Task: estimate the DFT (r2SCAN) result for Li3NiO3 (P312).
Answer: magnetization M 0.0 μB per atom

Task: estimate the DFT (r2SCAN) result for hexalithium uranate (R-3m).
Answer: B0 84 GPa

Q: What does PET-OMAD-S (machine-learned potential) give for B2 ZrRu?
A: The GH is 77.20 GPa, the VRH-averaged elastic modulus E is 203.2 GPa, the C11 is 331.9 GPa, the C12 is 109.8 GPa, the C44 is 60.30 GPa and the ν_VRH is 0.316.

Task: estimate the PET-OMat-S (machine-learned potential) result for MoRuRhAl (P4mm).
Answer: GH 110.8 GPa, VRH-averaged elastic modulus E 285.7 GPa, C11 377.2 GPa, C12 116.0 GPa, C13 188.8 GPa and C33 295.9 GPa

Task: estimate the hybrid DFT (HSE06) result for Fr2NaAcCl6 (Fm-3m).
Answer: volume 36 Å³ per atom

Task: estimate the DFT (PBEsol) result for La7Lu (P-6m2).
Answer: mean linear thermal expansion coefficient at 300 K (full QHA, PBEsol) 7.5 ppm/K and PBEsol percentage of the other modes' thermal expansion cancelled at 300 K by phonons that stiffen on expansion 18 %

Task: estimate the r²SCAN, for the best-conducting or the mean polarisation result for SrMg2Pt2 (I4/mmm).
Answer: lowest plasmon energy ħω_p (highest-conductivity or averaged polarization) 7.04 eV

Q: What does DFT (r2SCAN) give for RbLiMnO2 (C2/m)?
A: The maximum magnetic moment on an individual atom is 3.79 μ_B, the magnetization is 0.00 T and the magnetic energy difference ΔE = E_other − EFM (lowest-energy other order) is -206 meV per magnetic atom.

Q: What does PBEsol+DMFT at 600 K with a fixed double counting, paramagnetic give for antiperovskite Mn3IrN (Pm-3m) (double counting: fixed, kelvin: 600)?
A: The Eg (DMFT, paramagnetic) is 0.0 eV, the largest persistent on-site moment along one axis in the paramagnetic DMFT solution is 3.2 μ_B and the maximum root-mean-square z component of the instantaneous local moment in DMFT is 3.48 μ_B.

Task: estimate the DFT (r2SCAN) result for BaZrN2 (R-3m).
Answer: magnetization M 0.0 μB per atom

Task: estimate the r²SCAN+rVV10 result for RbNiCl3 (Pm-3m).
Answer: formation energy per atom -1.6 eV per atom

Q: What does DFT (r2SCAN) give for hafnium titanate (Pca2_1)?
A: The crystallographic density Dx is 7.42 g/cc, the E_compound − E_competing phases is 14 meV/atom and the E_coh is 7.29 eV per atom.
Experiment gives HfTiO4 (Pbcn) a density of 7.21 g/cm³.

Task: estimate the DFT (r2SCAN) result for YPd2Cd (Fm-3m).
Answer: crystallographic density Dx 9.01 g/cc, E_coh 4.10 eV per atom and density of states at the Fermi energy 0.47 per eV per atom

Task: estimate the DFT (PBE) result for yttrium metaborate (Ibam).
Answer: crystallographic density Dx 3.60 g/cc, E_compound − E_competing phases 1 meV/atom and E_coh 6.91 eV per atom

Task: estimate the DFT (PBEsol) result for Nb2AlC MAX phase (P63/mmc) (at 6 GPa).
Answer: volume 14 Å³ per atom

Q: What does DFT (PBEsol) give for Ti3VCN3 (P4mm)?
A: The minimum optical phonon frequency ω_min at the Γ point (imaginary modes negative) is 185.5 cm-1.